DFT results

DFT (r2SCAN) gives Ba2NiCuIn6 in R-3m a permittivity at 633 nm (ε1) of -15 and a permittivity at 633 nm (ε2) of 24.
DFT (r2SCAN) gives FrAmF6 in R-3 a magnetisation of 0.29 T.
hybrid DFT (HSE06) gives W3Pt in Pm-3n (+2% biaxial strain in the (001) plane) a calculated band gap of 0.00 eV.
HSE12 gives HfPdZn4 in P4/mmm a density of states within about 0.2 eV of the Fermi level of 0.372 states/eV per atom.